Computed values

1. SnGeO4 (#65): PBEsol electron band mass 0.19 m_e
2. triberyllium dinitride (#194), +1.5% biaxial strain parallel to (0001): rSCAN electron band mass 0.35 m_e
3. Ba4CaMn2MoO12 (#160): r²SCAN+U electron band mass 8.30 m_e
4. Se2S (C2): r²SCAN+rVV10 electron band mass 0.39 m_e
5. PbCdSe2 (P3m1): r2SCAN electron band mass 0.37 m_e
6. HfTiSi4C6 (#8): r2SCAN electron band mass 0.36 m_e
7. NaAlS2 (#166): MS-B86bl electron band mass 0.43 m_e
8. Rb3Li2VF8 (#164): r²SCAN+U electron band mass 33.00 m_e
9. Cu3Fe4(PO4)6 (#2): r²SCAN+U electron band mass 24.00 m_e
10. Ba2CeUO6 (#12): r²SCAN+U electron band mass 2.50 m_e
11. SrTe3 (#113): r²SCAN+rVV10 electron band mass 0.45 m_e
12. orthorhombic tridymite (silicon(IV) oxide) (#20): HSE06 electron band mass 0.55 m_e [expt.: SiO2 (amorphous): electron mass = 0.5 m_e (film, tunnelling effective mass, thermally grown thin oxide, Fowler-Nordheim tunnelling)]
13. Hf2SiGeO8 (#65): r2SCAN electron band mass 0.44 m_e
14. Ag2TeS (#4): r2SCAN electron band mass 0.37 m_e
15. Ba3SeO6 (R-3): r2SCAN electron band mass 0.61 m_e
16. Ag2Te4O11 (#2): r2SCAN electron band mass 1.10 m_e